DFT results

| crystal | space group | method | result |
|---|---|---|---|
| orthorhombic zinc silicon nitride | No. 33 | optB88-vdW | conventional cell volume (16 atoms) 168.8 Å³ |
| Mg2Pd3In | R-3m | r²SCAN+D3(BJ)-ATM | cell volume V (hexagonal axes) 322.6 Å³; number of atoms in the cell 18 |
| Ca₂AuP | No. 160 | PBEsol | unit cell volume (hexagonal axes) 311.2 Å³; number of atoms in the cell 12; volume per atom 25.94 Å³ |
| TiNiSi | No. 129 | rMS-RPBEl | cell volume (Z = 2) 79.93 Å³ |
| monoclinic gallium(III) oxide | - | PBEsol | volume of the unit cell 211.2 Å³; number of atoms in the cell 20; volume per atom 10.56 Å³ |
| Bi₁₆MnSn₁₅O₅₆ | No. 2 | r2SCAN | cell volume 1206 Å³; number of formula units Z 1 |
| Na₂Li₂TiO₄ | No. 12 | PET-OMat-S (machine-learned potential) | unit-cell volume 202.2 Å³; number of formula units Z 2 |
| Hg6Si2O7 | C2/m | r2SCAN | cell volume V (30 atoms) 511.8 Å³; volume per atom 17.06 Å³ |
| Ca₄PBiBr₂ | No. 10 | HSE06 | unit cell volume (8 atoms) 243.6 Å³; volume per atom 30.45 Å³ |
| BiGaV2O8 | P-3m1 | r2SCAN | unit cell volume 165.6 Å³; number of formula units Z 1; volume per atom 13.80 Å³ |
| SrLaAlTiO6 | F-43m | HSE06 | cell volume (40 atoms) 450.8 Å³ |
| CdHgSeTe | No. 25 | LDA | unit cell volume 120.5 Å³; number of formula units Z 1 |
| Sr₂Bi₂O₄BrCl | No. 38 | LDA | unit cell volume 391.1 Å³; number of formula units Z 2; volume per atom 19.56 Å³ |
| ZnAl6SiN8 | P-42m | r2SCAN | unit cell volume (16 atoms) 166.6 Å³ |
| lithium orthotantalate | No. 12 | LDA | cell volume (16 atoms) 144.1 Å³ |
| CaScCF | No. 129 | r2SCAN | unit cell volume 115.5 Å³; number of atoms in the cell 8 |